Simulation summary

r²SCAN gives MnSn2F6 (space group P1) a unit cell volume of 276.8 Å³, a number of atoms in the cell of 18 and a volume per atom of 15.38 Å³.

GGA-PBEsol predicts that tetragonal Ce2BiO2 (space group I4/mmm) has a unit cell volume of 202.2 Å³ and a number of atoms in the cell of 10.